When IrNb9Se20 (P-1) is calculated with r2SCAN+rVV10, the sliding barrier ΔE_slide is 2.53 meV Å⁻² and the interlayer sliding barrier (at the harder gap if there are two) is 2.53 meV Å⁻².

When CGaZr3 (Pm-3m) is calculated with PBEsol, the heat of formation is -0.6 eV/atom.